formula & space group & theory & result \\
\hline
Ag2PbGeF8 & P2/m & r2SCAN meta-GGA & computed direct band gap 2.46 eV; computed E_g (with SOC) 2.14 eV \\
Tc7Nb11O52 & P1 & r2SCAN meta-GGA & heat of formation -2.22 eV per atom \\
Zn6PtSr & P4/mmm & r2SCAN meta-GGA & ε_2^inter(0.5 eV) 86; ε_2^inter(0.75 eV) 48; ε_2^inter(1 eV) 44; ε_2^inter(1.25 eV) 34; ε_2^inter(1.5 eV) 27; ε_2^inter(2 eV) 13 \\
cubic ZrRu(110)/rhombohedral rubidium iodate (11-20) interface & - & r²SCAN+rVV10 & d_min (film–substrate) 2.05 Å; interface dipole (ID) 1.21 eV \\